First-principles data

r2SCAN+rVV10 with HSE06 band edges gives FeAs2(010) (Pnnm) covered by GeAsSe(001) (Pnna) a valence band discontinuity ΔE_v (positive if higher in the film) of -0.25 eV and a conduction band discontinuity ΔE_c (positive if higher in the film) of 0.70 eV.
DFT (r2SCAN) gives rhombohedral AuV6 (R-3, #148) an ε″ (interband, 0.5 eV) of 124, an ε″ (interband, 0.75 eV) of 89, an ε″ (interband, 1 eV) of 56, an ε″ (interband, 1.25 eV) of 49, an ε″ (interband, 1.5 eV) of 41 and an ε″ (interband, 2 eV) of 25.
DFT (r2SCAN) predicts that the (0001) surface of AlSn2NbO6 (R3) has a surface energy of 0.03 J/m^2.
PET-OMAD-S+D3(BJ) (machine-learned potential) predicts that monoclinic In2Zn5TeSe7 (Cm, #8) has a transverse sound velocity v_t of the polycrystalline aggregate of 2.014 km s⁻¹ and a θ_D^el of 232.5 K.
DFT (r2SCAN) gives trigonal MgCa2O3 (P-3m1, #164) a mass per unit volume of 3.45 g/cc, a decomposition energy (negative if stable) of 80 meV atom⁻¹ and a cohesion energy of 5.46 eV/atom.
r2SCAN+U+rVV10 gives CuVMoO6 (P-1) a bulk modulus of 103 GPa.
r2SCAN0 gives triclinic MoLuO4 (P-1, #2) an E_form of -2.81 eV/atom.
hybrid DFT (HSE06) predicts that free holes in orthorhombic PrAsS (Pnma, #62) has a Seebeck coefficient α for a doping density of 1e+18/cm³ at 900 K of -34 μV/K, a Seebeck coefficient α for a doping density of 1e+19/cm³ at 900 K of 1 μV/K and a Seebeck coefficient α for a doping density of 1e+20/cm³ at 900 K of 75 μV/K.
DFT (r2SCAN) gives hexagonal Pt3Mg2O8 (P63mc, #186) a bulk modulus of 145 GPa.
DFT (r2SCAN) predicts that antiperovskite PdCo3N(211) has a surface energy of 2.05 J/m^2.
DFT (r2SCAN) predicts that CaGe(SO4)3 (R3c) has a K/μ of 2.20, a longitudinal speed of sound of 6.26 km s⁻¹, a transverse elastic wave velocity v_t of 3.33 km s⁻¹, a Debye-averaged speed of sound of 3.72 km s⁻¹, a Debye temperature of 467 K and a κ_L,min of 1.3 W/(m·K).
PET-OMAD-S (machine-learned potential) gives monoclinic ordered AgAlSe1.5Te0.5 (C2, #5) (-3% equibiaxial strain in (001)) a strain energy per atom of 9.590 meV atom⁻¹ and an average in-plane stress (σ_xx + σ_yy)/2 (tensile > 0) of -1.968 GPa.
DFT (r2SCAN) predicts that Sr2AgGa2 (C2/m) has a modulus of elasticity in shear of 17.1 GPa, an elastic modulus of 42.1 GPa, a Poisson ratio (ν) of 0.23, a mass per unit volume of 5.11 g/cc, a bulk modulus B of 20.1 GPa and a universal anisotropy factor A_U of 2.5.
PBEsol+SOC gives tetragonal Ti2Ge (I4/mmm, #139) a computed VBM–CBM gap of 0.00 eV.
DFT (r2SCAN) gives trigonal Zn2BeNi3 (P-3m1, #164) (remark: the magnetic order is undecided) a maximum magnetic moment on an individual atom of 0.18 Bohr magnetons, a saturation magnetization of 0.09 T, a magnitude of the spin polarization at the Fermi level of 18 % and an energy of the lowest non-ferromagnetic order relative to the ferromagnetic state of 4 meV per magnetic atom.
r2SCAN+rVV10 predicts that K2O(111) (Fm-3m) with a NiB(110) (Cmcm) overlayer has a d_min (film–substrate) of 3.05 angstrom and an interfacial dipole of 2.73 eV.
DFT (r2SCAN) predicts that tetragonal ordered BeTe0.6Se0.4 (I-4m2, #119) (T = 300 K) has a median phonon MFP for thermal transport of 120 nm, a median heat-carrier speed of 2.3 km s⁻¹ and a median lifetime of the phonons responsible for heat conduction of 51 ps.
DFT (r2SCAN) predicts that hexagonal SnGaSr (P63/mmc, #194) (remark: without LO-TO splitting) has a highest optical phonon frequency at Γ of 199 cm-1.
linear response in r2SCAN predicts that Mo7Si (Pm-3) (spin-orbit: if heavy) has a dimensionless e-ph coupling constant of 0.72.
hybrid DFT (HSE06) predicts that triclinic V10Ca3O25 (P1, #1) has a magnitude of the largest V magnetic moment within atomic spheres of 0.71 Bohr magnetons.
hybrid DFT (HSE06) predicts that trigonal NbSrAsO6 (P312, #149) has a computed VBM–CBM gap of 4.01 eV.
DFT (r2SCAN) predicts that tetragonal ZnRuNiTa (I-4m2, #119) has an ε″ (interband, 0.5 eV) of 34, an ε″ (interband, 0.75 eV) of 25, an ε″ (interband, 1 eV) of 22, an ε″ (interband, 1.25 eV) of 22, an ε″ (interband, 1.5 eV) of 23 and an ε″ (interband, 2 eV) of 27.
DFT (r2SCAN) predicts that CaZn2Al2 (I4/mmm) has a partial DOS of Ca 3d states at E_F per eV and Ca atom of 0.37, a partial DOS of Zn 3d states at E_F per eV and Zn atom of 0.010 and a partial DOS of Al 3p states at E_F per eV and Al atom of 0.38.
hybrid DFT (HSE06) predicts that Cu2CdGeSe2S2 (Fmm2) has a computed VBM–CBM gap of 1.22 eV.